First-principles data

Q: What does r2SCAN give for Ir5BeGa4 intermetallic (P4/mmm, no. 123)?
A: The formation energy relative to the convex hull is 2 meV/atom, the E_coh is 5.56 eV atom⁻¹, the total DOS at the Fermi energy is 0.15 per eV per atom, the band value of the electronic specific heat coefficient is 3.5 mJ/(mol K²), the ρ is 15.66 g/cc and the formation energy with SOC is -0.458 eV atom⁻¹.

Task: estimate the r2SCAN result for HfAgIn intermetallic (Pmmn, no. 59).
Answer: formation energy relative to the convex hull 42 meV/atom, E_coh 4.01 eV atom⁻¹, total DOS at the Fermi energy 0.60 per eV per atom, band value of the electronic specific heat coefficient 4.23 mJ/(mol K²), ρ 10.87 g/cc and formation energy with SOC -0.131 eV atom⁻¹

Task: estimate the r2SCAN result for Mg3Ni2RhIn3 intermetallic (P-62m, no. 189).
Answer: formation energy relative to the convex hull 106 meV/atom, E_coh 3.22 eV atom⁻¹, total DOS at the Fermi energy 0.45 per eV per atom, band value of the electronic specific heat coefficient 9.54 mJ/(mol K²) and ρ 6.92 g/cc

Q: What does r2SCAN give for SrMg4In15 intermetallic (P4/mmm, no. 123)?
A: The formation energy relative to the convex hull is 40 meV/atom, the E_coh is 2.36 eV atom⁻¹, the total DOS at the Fermi energy is 0.39 per eV per atom, the band value of the electronic specific heat coefficient is 18.6 mJ/(mol K²) and the ρ is 6.33 g/cc.

Task: estimate the r2SCAN result for the zirconium zinc carbide Zr2ZnC (R-3m, no. 166).
Answer: formation energy relative to the convex hull 57 meV/atom, E_coh 5.76 eV atom⁻¹, total DOS at the Fermi energy 0.32 per eV per atom, band value of the electronic specific heat coefficient 3.00 mJ/(mol K²) and ρ 6.46 g/cc

Q: What does r2SCAN give for the barium nickel silicide Ba8Ni3Si43 (R32, no. 155)?
A: The formation energy relative to the convex hull is 11 meV/atom, the E_coh is 4.53 eV atom⁻¹, the total DOS at the Fermi energy is 0.21 per eV per atom, the band value of the electronic specific heat coefficient is 27.0 mJ/(mol K²) and the ρ is 3.76 g/cc.

Task: estimate the r2SCAN result for Ta4CrFe3 intermetallic (P4/mmm, no. 123).
Answer: formation energy relative to the convex hull 51 meV/atom, E_coh 6.19 eV atom⁻¹, total DOS at the Fermi energy 0.58 per eV per atom, band value of the electronic specific heat coefficient 10.96 mJ/(mol K²), ρ 13.58 g/cc and formation energy with SOC -0.036 eV atom⁻¹

Task: estimate the r2SCAN result for the yttrium gold germanide Y2AuGe (Amm2, no. 38).
Answer: formation energy relative to the convex hull 0.0 meV/atom, E_coh 4.88 eV atom⁻¹, total DOS at the Fermi energy 0.31 per eV per atom, band value of the electronic specific heat coefficient 2.88 mJ/(mol K²), ρ 7.82 g/cc and formation energy with SOC -1.010 eV atom⁻¹

Q: What does r2SCAN give for Nb2CuC (P63/mmc)?
A: The formation energy relative to the convex hull is 200 meV/atom, the E_coh is 6.34 eV atom⁻¹, the total DOS at the Fermi energy is 0.64 per eV per atom, the band value of the electronic specific heat coefficient is 6.08 mJ/(mol K²) and the ρ is 7.77 g/cc.

Q: What does r2SCAN give for Ba3InGaSn2 intermetallic (Imm2, no. 44)?
A: The formation energy relative to the convex hull is 15 meV/atom, the E_coh is 3.29 eV atom⁻¹, the total DOS at the Fermi energy is 0.35 per eV per atom, the band value of the electronic specific heat coefficient is 5.81 mJ/(mol K²), the ρ is 5.38 g/cc and the formation energy with SOC is -0.740 eV atom⁻¹.

Task: estimate the r2SCAN result for CoPt9In2 intermetallic (P4/mmm, no. 123).
Answer: formation energy relative to the convex hull 9 meV/atom, E_coh 5.38 eV atom⁻¹, total DOS at the Fermi energy 0.75 per eV per atom, band value of the electronic specific heat coefficient 21.2 mJ/(mol K²), ρ 18.11 g/cc and formation energy with SOC -0.296 eV atom⁻¹

Q: What does r2SCAN give for the titanium antimonide Ti3Sb (Pmmn, no. 59)?
A: The formation energy relative to the convex hull is 61 meV/atom, the E_coh is 4.53 eV atom⁻¹, the total DOS at the Fermi energy is 0.77 per eV per atom, the band value of the electronic specific heat coefficient is 7.24 mJ/(mol K²), the ρ is 6.18 g/cc and the formation energy with SOC is -0.381 eV atom⁻¹.

Task: estimate the r2SCAN result for La3Pd2Si3 (Cmcm).
Answer: formation energy relative to the convex hull 8 meV/atom, E_coh 5.19 eV atom⁻¹, total DOS at the Fermi energy 0.49 per eV per atom, band value of the electronic specific heat coefficient 9.20 mJ/(mol K²) and ρ 6.32 g/cc

Task: estimate the r2SCAN result for Nd3Pt2 intermetallic (R-3, no. 148) (remark: 4f levels left out).
Answer: formation energy relative to the convex hull 10 meV/atom, total DOS at the Fermi energy 0.90 per eV per atom, band value of the electronic specific heat coefficient 10.60 mJ/(mol K²), ρ 10.31 g/cc and formation energy with SOC -1.019 eV atom⁻¹

Q: What does r2SCAN give for CrFe2Ni5 intermetallic (I4/mmm, no. 139)?
A: The formation energy relative to the convex hull is 74 meV/atom, the E_coh is 4.55 eV atom⁻¹, the total DOS at the Fermi energy is 0.67 per eV per atom, the band value of the electronic specific heat coefficient is 12.72 mJ/(mol K²) and the ρ is 8.50 g/cc.

Task: estimate the r2SCAN+rVV10 result for La8P3Se5 (R-3m, no. 166).
Answer: formation energy relative to the convex hull 1 meV/atom, E_coh 5.80 eV atom⁻¹, total DOS at the Fermi energy 0.35 per eV per atom, band value of the electronic specific heat coefficient 13.3 mJ/(mol K²) and ρ 5.94 g/cc

Task: estimate the r2SCAN result for MnAuAl intermetallic (P4/mmm, no. 123).
Answer: formation energy relative to the convex hull 99 meV/atom, E_coh 3.73 eV atom⁻¹, total DOS at the Fermi energy 0.34 per eV per atom, band value of the electronic specific heat coefficient 2.37 mJ/(mol K²), ρ 10.02 g/cc and formation energy with SOC -0.329 eV atom⁻¹

Q: What does r2SCAN+rVV10 give for the barium bismuth sulfide Ba8Bi5S (I-4, no. 82)?
A: The formation energy relative to the convex hull is 29 meV/atom, the E_coh is 3.74 eV atom⁻¹, the total DOS at the Fermi energy is 0.62 per eV per atom, the band value of the electronic specific heat coefficient is 20.4 mJ/(mol K²), the ρ is 6.33 g/cc and the formation energy with SOC is -1.345 eV atom⁻¹.

Task: estimate the r2SCAN result for Sc6NiRh2 intermetallic (Fmmm, no. 69).
Answer: formation energy relative to the convex hull 67 meV/atom, E_coh 4.95 eV atom⁻¹, total DOS at the Fermi energy 0.72 per eV per atom, band value of the electronic specific heat coefficient 15.30 mJ/(mol K²) and ρ 5.14 g/cc

Q: What does r2SCAN give for ScMgPtGa (F-43m)?
A: The formation energy relative to the convex hull is 84 meV/atom, the E_coh is 4.38 eV atom⁻¹, the total DOS at the Fermi energy is 0.45 per eV per atom, the band value of the electronic specific heat coefficient is 4.24 mJ/(mol K²), the ρ is 8.06 g/cc and the formation energy with SOC is -0.803 eV atom⁻¹.

Q: What does r2SCAN+rVV10 give for the calcium plutonium telluride Ca2PuTe3 (Immm, no. 71)?
A: The formation energy relative to the convex hull is 32 meV/atom, the E_coh is 4.34 eV atom⁻¹, the total DOS at the Fermi energy is 0.30 per eV per atom, the band value of the electronic specific heat coefficient is 4.32 mJ/(mol K²), the ρ is 6.10 g/cc and the formation energy with SOC is -1.691 eV atom⁻¹.

Q: What does r2SCAN give for the magnesium cobalt phosphide MgCo2P (Pnma, no. 62)?
A: The formation energy relative to the convex hull is 138 meV/atom, the E_coh is 3.97 eV atom⁻¹, the total DOS at the Fermi energy is 0.34 per eV per atom, the band value of the electronic specific heat coefficient is 3.20 mJ/(mol K²) and the ρ is 5.76 g/cc.

Task: estimate the r2SCAN result for La2Pd4ZnGe3 (P-4m2).
Answer: formation energy relative to the convex hull 14 meV/atom, E_coh 4.60 eV atom⁻¹, total DOS at the Fermi energy 0.52 per eV per atom, band value of the electronic specific heat coefficient 12.2 mJ/(mol K²) and ρ 8.46 g/cc

Q: What does r2SCAN give for ScRuRhSi (F-43m)?
A: The formation energy relative to the convex hull is 0.0 meV/atom, the E_coh is 6.05 eV atom⁻¹, the total DOS at the Fermi energy is 0.08 per eV per atom, the band value of the electronic specific heat coefficient is 0.72 mJ/(mol K²) and the ρ is 8.19 g/cc.

Q: What does r2SCAN give for the niobium gallium nitride Nb2GaN (P6_3/mmc, no. 194)?
A: The formation energy relative to the convex hull is 82 meV/atom, the E_coh is 5.93 eV atom⁻¹, the total DOS at the Fermi energy is 0.28 per eV per atom, the band value of the electronic specific heat coefficient is 2.60 mJ/(mol K²) and the ρ is 8.10 g/cc.

Task: estimate the r2SCAN result for LaPt2Al3 intermetallic (C2/m, no. 12).
Answer: formation energy relative to the convex hull 20 meV/atom, E_coh 5.45 eV atom⁻¹, total DOS at the Fermi energy 0.45 per eV per atom, band value of the electronic specific heat coefficient 6.36 mJ/(mol K²), ρ 8.92 g/cc and formation energy with SOC -1.098 eV atom⁻¹

Q: What does r2SCAN give for the molybdenum boride Mo5B3 (I4/mcm, no. 140)?
A: The formation energy relative to the convex hull is 24 meV/atom, the E_coh is 6.21 eV atom⁻¹, the total DOS at the Fermi energy is 0.48 per eV per atom, the band value of the electronic specific heat coefficient is 8.96 mJ/(mol K²) and the ρ is 9.05 g/cc.

Q: What does r2SCAN give for Ga2InIr2NiZr3 (Amm2, no. 38)?
A: The formation energy relative to the convex hull is 0.0 meV/atom, the E_coh is 5.71 eV atom⁻¹, the total DOS at the Fermi energy is 0.43 per eV per atom, the band value of the electronic specific heat coefficient is 9.09 mJ/(mol K²), the ρ is 10.39 g/cc and the formation energy with SOC is -0.813 eV atom⁻¹.

Task: estimate the r2SCAN result for Co3Pt intermetallic (Pmm2, no. 25).
Answer: formation energy relative to the convex hull 71 meV/atom, E_coh 5.01 eV atom⁻¹, total DOS at the Fermi energy 0.67 per eV per atom, band value of the electronic specific heat coefficient 6.28 mJ/(mol K²), ρ 12.78 g/cc and formation energy with SOC -0.045 eV atom⁻¹

Task: estimate the r2SCAN+rVV10 result for AgSb2Te4 (R-3m, no. 166).
Answer: formation energy relative to the convex hull 0.0 meV/atom, E_coh 2.80 eV atom⁻¹, total DOS at the Fermi energy 0.41 per eV per atom, band value of the electronic specific heat coefficient 6.72 mJ/(mol K²), ρ 6.84 g/cc and formation energy with SOC -0.106 eV atom⁻¹

Q: What does r2SCAN give for ScPd8Sn2 intermetallic (Immm, no. 71)?
A: The formation energy relative to the convex hull is 34 meV/atom, the E_coh is 4.55 eV atom⁻¹, the total DOS at the Fermi energy is 0.33 per eV per atom, the band value of the electronic specific heat coefficient is 8.6 mJ/(mol K²), the ρ is 10.21 g/cc and the formation energy with SOC is -0.603 eV atom⁻¹.

Q: What does r2SCAN give for Sr2Pd3PtAl4 intermetallic (P-4m2, no. 115)?
A: The formation energy relative to the convex hull is 37 meV/atom, the E_coh is 4.43 eV atom⁻¹, the total DOS at the Fermi energy is 0.49 per eV per atom, the band value of the electronic specific heat coefficient is 11.7 mJ/(mol K²), the ρ is 6.62 g/cc and the formation energy with SOC is -0.824 eV atom⁻¹.